DFT results

PbZn2 (P63/mmc) by PET-OMAD-S (machine-learned potential) → cell volume (12 atoms) 235.6 Å³
Co3Ge2SiTi3 (P-6) by PET-OMat-S (machine-learned potential) → unit-cell volume 121.7 Å³, number of atoms in the cell 9, volume per atom 13.52 Å³